Computed values

Calculations on SrNi(CN)4·5H2O (space group C2/m) with r2SCAN+rVV10 yield an elastic constant (C46) of -1.0 GPa.
With DFT-r2SCAN, we obtain for CaB4S7 (space group Pmn21) (at 600 K) a lattice thermal conductivity within one 100 nm grain (a) of 1.1 W/(m K), a lattice thermal conductivity within one 100 nm grain (b) of 1.6 W/(m K) and a lattice thermal conductivity within one 100 nm grain (c) of 1.9 W/(m K).
Calculations on Ir2O2F3 (space group C2/c) with DFT-r2SCAN yield a bulk modulus of 144 GPa.
With DFT-r2SCAN, we obtain for Hf4Ni3Pt (space group Pmm2) a volume of 16.7 Å³ per atom.
With DFT-r2SCAN, we obtain for SiCl3 (space group C2/m) a mean electronic permittivity of 2.60, a mean static permittivity of 3.2, a mean polar phonon of 47 meV and a mean phonon of 29 meV.
Calculations on Y2Ti2Ge2C (space group I4/mmm) with DFT-r2SCAN yield a net moment of 0.28 μB per atom.
Calculations on C2H8MnN10 (space group P21) with r2SCAN+rVV10 yield an elastic constant (C11) of 43.3 GPa, an elastic constant (C12) of 18.1 GPa, an elastic constant (C13) of 14.3 GPa, an elastic constant (C22) of 41.6 GPa, an elastic constant (C23) of 14.4 GPa and an elastic constant (C33) of 30.9 GPa.
Calculations on MgAl6O10 (space group Cm) with r2SCAN shifted to the HSE06 gap yield a refractive index at long wavelengths of 1.68, an electronic permittivity of 2.81, a refractive index at 589 nm of 1.69, a birefringence at long wavelengths of 0.005, a birefringence at 589 nm of 0.005 and a Abbe number of 80. As measured, MgAl6O10 (spinel, Fd-3m) has a refractive index of 1.7266 (at 589 nm, synthetic).
With DFT-HSE06, we obtain for CsMg4Bi3 (space group P4/mmm) a calculated smallest direct gap of 1.242 eV.
Calculations on CaScS2F (space group P4/nmm) with DFT-r2SCAN yield a hole mass (in the ab plane) of 0.94 m_e and a hole mass (along c) of 30 m_e.
With DFT-r2SCAN, we obtain for TiIrPdGa (space group I-4m2) an electrons per atom (filled shells, Ga 4s) of 1.2, a band centre from the Fermi level (filled shells, Ga 4s) of -7.70 eV, an electrons per atom (filled shells, Ga 4p) of 2.5 and a band centre from the Fermi level (filled shells, Ga 4p) of -4.11 eV.
Calculations on orthorhombic calcium metaplumbate(1 0 0) surface (film 8.9 angstroms in thickness) with DFT-r2SCAN yield a calculated smallest direct gap of 1.021 eV.
With DFT-HSE06, we obtain for Cl on the O site in smithsonite (zinc carbonate) a transition level above valence band (+1/-1) of 3.98 eV and a transition level below conduction band (+1/-1) of 1.84 eV.
Calculations on ThRe2SiC (space group Cmcm) with DFT-r2SCAN yield an energy of formation of -0.53 eV per atom.
Calculations on Cu3Sb2 (space group Ibam) with DFT-r2SCAN yield a resistivity times mean free path along worst axis of 12.7 ×10⁻¹⁶ Ω m².
Calculations on MnCo3Ge2 (space group Pmma) with DFT-r2SCAN yield a density of 8.67 g/cm³, an energy above competing phases of 182 meV/atom, a cohesive energy of 4.23 eV/atom and a states at Fermi level of 0.47 per eV per atom.
With r2SCAN+rVV10, we obtain for amorphous C14H27N13Si46 (density 2.032 g/cm³) (remark: a learned potential made the glass; this method failed its lab check; its conductivities tend to be low) a Allen-Feldman thermal conductivity (100 K) of 0.290 W/(m K), a Allen-Feldman thermal conductivity (150 K) of 0.407 W/(m K), a Allen-Feldman thermal conductivity (200 K) of 0.485 W/(m K), a Allen-Feldman thermal conductivity (250 K) of 0.539 W/(m K), a Allen-Feldman thermal conductivity (400 K) of 0.626 W/(m K) and a Allen-Feldman thermal conductivity (500 K) of 0.654 W/(m K).
Calculations on KNaBeI4 (space group P21/m) with r2SCAN+rVV10 yield a field gradient Vzz (K) of -0.63 ×10²¹ V/m², a field gradient's asymmetry (K) of 0.21, a quadrupole coupling size (K) of 0.920 MHz, a highest NQR line (K) of 0.463 MHz, a field gradient Vzz (Na) of 0.37 ×10²¹ V/m² and a field gradient's asymmetry (Na) of 0.62.
Calculations on BiAlSe2 (space group R-3m) with r2SCAN+rVV10 yield an energy of formation of -0.68 eV per atom.
With r2SCAN+rVV10, we obtain for KNaN (space group C2/m) a nearest neighbours (N–N) of 1.21 Å, a nearest neighbours (K–N) of 2.86 Å and a nearest neighbours (Na–Na) of 3.51 Å.
Calculations on V4SiTe4 (space group Pbam) with r2SCAN+rVV10 yield a log moment slope with log volume of 7.59 and a hydrostatic bulk modulus of 21.6 GPa.
Calculations on Ti2GaSi3 (space group Amm2) with DFT-r2SCAN yield a field gradient Vzz (Ga) of -2.01 ×10²¹ V/m², a field gradient's asymmetry (Ga) of 0.15, a quadrupole coupling size (Ga) of 8.33 MHz and a highest NQR line (Ga) of 4.18 MHz.
Calculations on holes in Ca2SeS (space group R-3m) with r2SCAN+SOC yield a Seebeck coefficient at 900 K (doping 1e+18 per cm³) of 655 μV/K, a Seebeck coefficient at 900 K (doping 1e+19 per cm³) of 458 μV/K, a Seebeck coefficient at 900 K (doping 1e+20 per cm³) of 269 μV/K and a Seebeck coefficient at 900 K (doping 1e+21 per cm³) of 121 μV/K.
With r2SCAN+SOC, we obtain for TiTeSe4 (space group Imma) (remark: The undoped crystal's own electrons and holes change the coefficient by 10 μV/K or more up to 10¹⁸ per cm³ at 300 K, up to 10¹⁹ at 600 K and up to 10²⁰ at 900 K, and the second set's often at heavier doping and lower temperature too. Those values hang on the gap, and on giving electrons and holes the same relaxation time. r2SCAN usually makes a gap too narrow. HSE06 gives these bands a gap of 0.45 eV) a undoped Seebeck coefficient (300 K) of 142 μV/K, a undoped Seebeck coefficient (600 K) of 90 μV/K and a undoped Seebeck coefficient (900 K) of 96 μV/K.
Calculations on HgAl2Br8 (space group C2/m) with r2SCAN+rVV10 yield an energy above hull of 12 meV/atom, a cohesive energy of 2.87 eV/atom, a density of 4.25 g/cm³ and a formation energy with spin-orbit coupling of -1.036 eV/atom.
With DFT-r2SCAN, we obtain for Sc6GeSi2S3 (space group C2/m) a resistivity times mean free path along worst axis of 46.0 ×10⁻¹⁶ Ω m².
Calculations on Cs3NpPu2Se6 (space group C2/m) with r2SCAN+rVV10 yield an energy above hull of 4 meV/atom, a cohesive energy of 4.39 eV/atom, a density of 6.53 g/cm³ and a formation energy with spin-orbit coupling of -1.788 eV/atom.
Calculations on Sr3BAsO3 (space group P63/mmc) with DFT-PBEsol yield an energy of formation of -2.41 eV per atom.
Calculations on Sc4Co2CuZn (space group R-3m) with DFT-r2SCAN yield a colour CIELAB (L*) of 75, a colour CIELAB (a*) of 2, a colour CIELAB (b*) of 10 and a colour CIELAB (C*) of 10.
Calculations on NiCu2Sn (space group Amm2) (on the lattice of AgCu2Sn) with SOGGA yield a density of states within about 0.2 eV of the Fermi level of 0.535 states/eV per atom.
With r2SCAN+rVV10, we obtain for CaI4 (space group P-1) a cohesive energy of 2.68 eV/atom, a density of 4.59 g/cm³ and a formation energy with spin-orbit coupling of -1.064 eV/atom.
Calculations on HfCo6As4 (space group P-6m2) with DFT-r2SCAN yield a states at Fermi level with spin-orbit coupling of 0.33 per eV per atom.